First-principles data

Crystal & Space group & System & Functional & Remark & Result \\
\hline
GaAlO$_3$ & R32 & oxygen self-interstitial & r²SCAN with HSE06 band edges & further charges may be stable & luminescence band width at 300 K for capture of a hole by the defect with charge -2 0.78 eV \\
InGa$_2$Al$_2$As$_5$ & I$\bar{4}$m2 & - & PBEsol0 & - & minimum optical phonon frequency ω$_{min}$ at the Γ point (imaginary modes negative) 55.56 cm^-1 \\
Pd$_3$Ag$_2$Sn & Cmmm & - & DFT (r2SCAN) & - & density of states at the Fermi level 0.25 per eV per atom \\
ZrFeNiSi2 & I-4m2 & - & DFT (r2SCAN) & - & mean atoms-in-molecules (AIM) charge on Zr 1.68 e; mean atoms-in-molecules (AIM) charge on Fe -0.40 e; mean atoms-in-molecules (AIM) charge on Ni -0.66 e; mean atoms-in-molecules (AIM) charge on Si -0.31 e \\
CuCo$_4$GaS$_8$ & F$\bar{4}$3m & - & DFT (r2SCAN) & signs depend on the cell's orientation & Pockels tensor component r$_{41}$ (electronic part) -0.56 pm/V \\
La$_2$CuCdAs$_2$O$_2$ & P$\bar{4}$m2 & - & DFT (r2SCAN) & - & density of states at the Fermi level 0.22 per eV per atom \\
CsRbBi & R3m & - & r²SCAN+rVV10 shifted to the HSE06 gap & - & static index of refraction (electronic only) 2.76; clamped-ion dielectric permittivity ε(∞) 7.62; index of refraction at 589 nm 2.72; long-wavelength birefringence 0.210; double refraction for 589 nm light 0.075; direct absorption onset at α = 1 μm⁻¹ 0.65 eV \\
LiErS$_2$ & R$\bar{3}$m & holes & hybrid DFT (HSE06) & - & thermoelectric power at 600 K and a carrier density of 1e+18 cm⁻³ 657 uV/K; thermoelectric power at 600 K and a carrier density of 1e+19 cm⁻³ 459 uV/K; thermoelectric power at 600 K and a carrier density of 1e+20 cm⁻³ 264 uV/K; thermoelectric power at 600 K and a carrier density of 1e+21 cm⁻³ 111 uV/K \\
ScTiRu & P$\bar{6}$2m & - & DFT (r2SCAN) & doubtful & ab-plane electron-phonon resistivity at 300 K 279.1 μΩ-cm; phonon resistivity ρ$_{ph}$ parallel to c at T = 300 K 210.6 μΩ-cm; total EPC strength λ 1.277; electronic mean free path ℓ at 300 K 0.745 nm \\
manganese(II) metaphosphate & C2/c & at 300 K & r²SCAN+U & - & phonon thermal conductivity in the b direction inside one 100 nm grain 1.1 W/mK \\
beta-germanium nitride & P6$_3$/m & arsenic substitutional on germanium, in equilibrium with the phases into which the crystal would decompose & r²SCAN with HSE06 band edges & - & defect formation energy of the +1 charge state for E$_F$ at the valence band edge 0.00 eV; defect formation energy of the -1 charge state for E$_F$ at the valence band edge 6.37 eV \\
Ag$_5$Ni$_2$F$_{12}$ & C2/m & - & r²SCAN+U & - & electron effective mass m* 3.10 m0 \\